DFT results

formula	symmetry	functional	result
MgSn3O4	I4mm	rev-vdW-DF2	unit cell volume 282.2 Å³; number of formula units Z 2
NiSn	P213	hybrid DFT (HSE06)	unit cell volume 127.7 Å³; number of atoms in the cell 8; volume per atom 15.96 Å³
Zr3Ti2O10	I4/mmm	DFT-PBE	unit cell volume 315.2 Å³; number of formula units Z 2
Ca4NiMoO8	Cmmm	PBE+U	unit cell volume (Z = 2) 359.8 Å³; volume per atom 12.85 Å³
LaIrGe	I41md	DFT (r2SCAN)	unit cell volume (Z = 4) 272.6 Å³
KPt2	Fd-3m	DFT-PBE	unit cell volume 479.5 Å³; number of atoms in the cell 24
ScIn4AlN6	Pm	PET-OMat-S+D3(BJ) (machine-learned potential)	unit cell volume 141.4 Å³; number of atoms in the cell 12
Ra3Sc2O5F2	I4/mmm	DFT (r2SCAN)	unit cell volume (24 atoms) 401.5 Å³; volume per atom 16.73 Å³
NbZn7	Fm-3m	DFT (r2SCAN)	unit cell volume (32 atoms) 475.8 Å³
Sc5Ge3	P63/mcm	DFT-PBEsol	unit cell volume (16 atoms) 312.8 Å³
Cu2HgSnSe2Te2	Fmm2	DFT (LDA)	unit cell volume (Z = 4) 840.6 Å³
ZrTi3S8	R-3m	r2SCAN+D3(BJ)	unit cell volume (hexagonal axes, 36 atoms) 742.6 Å³; volume per atom 20.63 Å³